Compound	Space group	Functional	Reflectance at 450 nm [%]	Reflectance at 550 nm [%]	Reflectance at 633 nm [%]	Reflectance at 650 nm [%]
orthorhombic La2PSe	Pmmn, no. 59	r2SCAN+rVV10	28	23	15	13
hexagonal MoP2Pd	P63/mmc, no. 194	DFT-r2SCAN	46	50	50	49
tetragonal CoGa2Pt	P4/mmm, no. 123	DFT-r2SCAN	47	43	44	45
tetragonal AlMgSi	P4/nmm, no. 129	DFT-r2SCAN	62	38	45	54
cubic CrMnNbW	F-43m, no. 216	DFT-r2SCAN	61	62	65	66
monoclinic Ga2IrLa2	C2/m, no. 12	DFT-r2SCAN	43	47	57	58
tetragonal Au4MnTi	P4/mmm, no. 123	DFT-r2SCAN	48	48	47	47
tetragonal AgCeSb2	P4/nmm, no. 129	r2SCAN+rVV10	47	47	48	48
monoclinic AuBi2Pd6	C2/m, no. 12	DFT-r2SCAN	53	54	58	59
tetragonal Mg2Pd9Zn	P4/mmm, no. 123	DFT-r2SCAN	62	59	59	60
Nb10Mo	C2/m	DFT-r2SCAN	58	57	59	59
tetragonal GeMg2	P4/nmm, no. 129	DFT-r2SCAN	64	58	53	52